First-principles data

| Crystal | Space group | Functional | Result |
|---|---|---|---|
| BaAg3Sb2 | No. 12 | PBEsol | unit cell volume 598.5 Å³; number of formula units Z 4 |
| Cd3Mg4O7 | No. 44 | PET-OMat-S (machine-learned potential) | unit cell volume 395.4 Å³; number of atoms in the cell 28 |
| Sc2H3P3O9 | No. 176 | CHGNet 0.3.0+D3(BJ) (machine-learned potential) | unit cell volume 448.1 Å³; number of formula units Z 2 |
| Sr3Hf2TiO9 | No. 123 | r2SCAN | unit cell volume (15 atoms) 198.9 Å³ |
| Cs2Ga2BiAsO | No. 8 | r2SCAN | unit cell volume (14 atoms) 417.2 Å³ |
| M'-LuTaO4 | No. 13 | PBEsol | unit cell volume (12 atoms) 138.5 Å³ |
| Ag3Au3Cu | Imm2 | PET-OMat-S (machine-learned potential) | unit cell volume (14 atoms) 238.6 Å³; volume per atom 17.04 Å³ |
| C9H14Cl6N2O4 | No. 4 | rVV10 | unit cell volume 808.8 Å³; number of formula units Z 2 |
| DySe | No. 225 | SevenNet-0 (machine-learned potential) | unit cell volume 191.2 Å³; number of atoms in the cell 8 |
| Zr5Rh4Pd | No. 123 | r2SCAN | unit cell volume 178.5 Å³; number of formula units Z 1 |
| SrCdF4 | No. 166 | MACE-MPA-0 (machine-learned potential) | unit cell volume (hexagonal axes) 276.3 Å³; number of atoms in the cell 18 |
| GeSnO4 | P21 | MACE-MPA-0 (machine-learned potential) | unit cell volume 218.8 Å³; number of formula units Z 2 |
| GaAlP2 | P-4m2 | GFN1-xTB (tight binding) | unit cell volume 175.5 Å³; number of atoms in the cell 8 |
| Fe3TiO6 | No. 33 | r2SCAN+U | unit cell volume (Z = 4) 442.0 Å³; volume per atom 11.05 Å³ |
| HfSi3O8 | No. 12 | CHGNet 0.3.0 (machine-learned potential) | unit cell volume (24 atoms) 217.6 Å³; volume per atom 9.065 Å³ |
| 211 MAX phase Nb2AlC | - | PBEsol | unit cell volume (Z = 2) 114.5 Å³; volume per atom 14.32 Å³ |